Computed values

[DFT-HSE06] Lu₄Li₂Na₄O₉ (P2₁/m): unit cell volume (38 atoms) = 498.2 Å³